{"compound": "AlIn₅N₅As", "space_group": "#156", "method": "PET-OMAD-S (machine-learned potential)", "volume of the unit cell [Å³]": 194.8, "number of atoms in the cell": 12}
{"compound": "AsS₂", "space_group": "#12", "method": "DFT-LDA", "volume of the unit cell (12 atoms) [Å³]": 230.5}
{"compound": "RuGa2", "space_group": "Fddd", "method": "SCAN", "volume of the unit cell (Z = 8) [Å³]": 330.8}
{"compound": "Ruddlesden-Popper Zr₂Ba₃S₇", "space_group": "#136", "method": "vdW-DF2", "volume of the unit cell (48 atoms) [Å³]": 1373}
{"compound": "C₁₀H₈Br₂Cl₂N₂Pt", "space_group": "#2", "method": "r2SCAN+rVV10", "volume of the unit cell [Å³]": 638.5, "number of atoms in the cell": 50, "volume per atom [Å³]": 12.77}
{"compound": "L12 NiPt₃", "method": "DFT (r2SCAN)", "volume of the unit cell (4 atoms) [Å³]": 57.17}
{"compound": "HgNaSBr", "space_group": "#51", "method": "DFT (PBE)", "volume of the unit cell (Z = 4) [Å³]": 459.2, "volume per atom [Å³]": 28.70}
{"compound": "In₄CuAu", "space_group": "#123", "method": "HSE12+SOC", "volume of the unit cell [Å³]": 133.2, "number of atoms in the cell": 6, "volume per atom [Å³]": 22.19}
{"compound": "CrAl₁₈Y₉Ca₃SiO₄₈", "space_group": "#1", "method": "r2SCAN+U", "volume of the unit cell (Z = 1) [Å³]": 866.4}
{"compound": "TaP₄S₅Cl₅", "space_group": "#2", "method": "r2SCAN+rVV10", "volume of the unit cell (Z = 2) [Å³]": 745.8, "volume per atom [Å³]": 24.86}
{"compound": "Mg2SiSe4", "space_group": "I-42m", "method": "vdW-DF", "volume of the unit cell (14 atoms) [Å³]": 401.5, "volume per atom [Å³]": 28.68}
{"compound": "PtNa₂H₆", "space_group": "#225", "method": "DFT (r2SCAN)", "volume of the unit cell (36 atoms) [Å³]": 380.8, "volume per atom [Å³]": 10.58}
{"compound": "CdCaO₂", "space_group": "#123", "method": "DFT (PBEsol)", "volume of the unit cell [Å³]": 56.92, "number of formula units Z": 1}
{"compound": "CdGa2SnO6", "space_group": "P-6m2", "method": "MACE-MPA-0 (machine-learned potential)", "volume of the unit cell (Z = 1) [Å³]": 133.1, "volume per atom [Å³]": 13.31}
{"compound": "InIr₂Y", "space_group": "#194", "method": "DFT (PBEsol)", "volume of the unit cell [Å³]": 154.0, "number of atoms in the cell": 8, "volume per atom [Å³]": 19.25}
{"compound": "Mg4SnSiO8", "space_group": "F-43m", "method": "rigid-ion Morse (force field)", "volume of the unit cell (56 atoms) [Å³]": 603.1}
{"compound": "YRu2Ga2C", "space_group": "P4/mmm", "method": "hybrid DFT (HSE06)", "volume of the unit cell [Å³]": 90.82, "number of formula units Z": 1}
{"compound": "Ru₂WTi₃", "space_group": "#123", "method": "HISS", "volume of the unit cell (Z = 1) [Å³]": 88.19}
{"compound": "GaAl₃Rh₄Ge₂", "space_group": "#8", "method": "DFT (PBEsol)", "volume of the unit cell [Å³]": 306.8, "number of formula units Z": 2}
{"compound": "Al₄PtRh₂", "space_group": "#166", "method": "PET-OMat-S (machine-learned potential)", "volume of the unit cell (hexagonal axes) [Å³]": 317.2, "number of atoms in the cell": 21}
{"compound": "SnW₃Ta₂", "space_group": "#65", "method": "DFT (PBEsol)", "volume of the unit cell [Å³]": 202.9, "number of formula units Z": 2, "volume per atom [Å³]": 16.91}
{"compound": "TiTa", "space_group": "#221", "method": "EAM (force field)", "volume of the unit cell [Å³]": 35.70, "number of atoms in the cell": 2, "volume per atom [Å³]": 17.85}
{"compound": "AlAg₂Ti₃", "space_group": "#123", "method": "DFT (r2SCAN)", "volume of the unit cell (6 atoms) [Å³]": 100.5}
{"compound": "CaHg₂Ge", "space_group": "#225", "method": "HSEsol", "volume of the unit cell (16 atoms) [Å³]": 358.8}